formula; space group; system; functional; remark; result; expt.
NiPd2Zn; Fm-3m; -; hybrid DFT (HSE06); -; "density of states within about 0.2 eV of the Fermi level 0.563 states/eV per atom; spin polarisation near the Fermi level -79.27 %; elastic constant C11 141.4 GPa; elastic constant C12 191.1 GPa; elastic constant C44 41.10 GPa; largest spin moment on one atom 1.074 μB"; -
BaGeMgS4; Fdd2; -; r2SCAN+rVV10; -; bulk modulus 38 GPa; -
AlGaPt5; P4/mmm; -; DFT (PBEsol); -; bulk modulus 212 GPa; -
Br5Os; P-1; -; r2SCAN+rVV10; -; sizes of spin moments (with spin-orbit coupling, Os) 1.34 μB; -
michenerite (BiPdTe); -; -; hybrid DFT (HSE06); -; calculated band gap with spin-orbit coupling 0.00 eV; band gap = 0 eV (cobaltite type, a metal, no gap)
As2O5Sn; P2/c; -; r2SCAN+rVV10; -; calculated least direct gap 2.53 eV; -
C16H14N2O4Zn; P-1; -; r2SCAN+rVV10; -; "hole mass (along [1−11]) 3.4 m_e; hole mass (at 15° from [10−1]) 26 m_e"; -
Ca4NiO6; R-3c; V_O defect; r2SCAN with HSE06 band edges; -; "unpaired electrons (charge +2) 0.00; unpaired electrons (charge +1) 1"; -
CdMgP4Sn2; I-4; -; r2SCAN+rVV10; -; "mean Bader charge (Mg) 1.62 e; mean Bader charge (Cd) 0.63 e; mean Bader charge (Sn) 1.06 e; mean Bader charge (P) -1.09 e"; -
AgBi2O6Pd; R3; -; DFT (r2SCAN); -; "field gradient Vzz (Ag) 2.69 ×10²¹ V/m²; field gradient's asymmetry (Ag) 0.00"; -
Al3InP4; Amm2; external pressure of 3 GPa; DFT (r2SCAN); -; "longest distance from In to its first shell of neighbours 2.491 Å; change in volume -3.251 %"; -
chalcopyrite-ordered As2GaIn; -; As_Ga defect; r2SCAN+rVV10 with HSE06 band edges; further charges may be stable; "zero phonon line (electron capture at charge +2) 0.51 eV; relaxation energy (electron capture at charge +2) 0.17 eV; mean phonon energy (electron capture at charge +2) 22 meV; lower bound on the Huang Rhys factor (electron capture at charge +2) 7.8; classical barrier to nonradiative capture (electron capture at charge +2) 0.17 eV; emission peak if radiative (electron capture at charge +2) 0.34 eV"; -
HfMnPtRh; I-4m2; -; DFT (r2SCAN); -; states at the Fermi level 0.44 per eV per atom; -
Cu2HgSe4Si; Pmn21; V_Se defect, 4b site (0.23, 0.16, 0.36), under growth conditions most favorable to the defect; r2SCAN with HSE06 band edges; -; "formation energy with Fermi level at valence band top (charge +2) 1.07 eV; formation energy with Fermi level at valence band top (charge +1) 1.82 eV; formation energy with Fermi level at valence band top (charge 0) 1.14 eV; formation energy with Fermi level at valence band top (charge -1) 2.26 eV; formation energy with Fermi level at valence band top (charge -2) 3.72 eV"; -
Nd5B4C4S5; Cmce; -; r2SCAN+rVV10; 4f moments left out; net magnetic moment 0.00 μB per atom; -
Mg14MnO16Zn; P4/mmm; -; r2SCAN+U; -; "energy above hull 13 meV/atom; density 3.94 g/cm³"; -